According to HSE06 hybrid DFT, Ta4VMn5 [P4/mmm] (+2% biaxial strain in the (001) plane) has a calculated band-gap energy of 0.00 eV. At the DD-RSH-CAM level, V_O in Al₂CuAgO₄ [P6̄m2, #187] (2g (0, 0, 0.18)) (remark: further charges may be stable) shows a (+/2+) thermodynamic transition level above the valence band edge of 0.63 eV, a (+/2+) thermodynamic transition level below the conduction band edge of 2.48 eV, a (0/+) thermodynamic transition level above the valence band edge of 1.25 eV and a (0/+) thermodynamic transition level below the conduction band edge of 1.85 eV.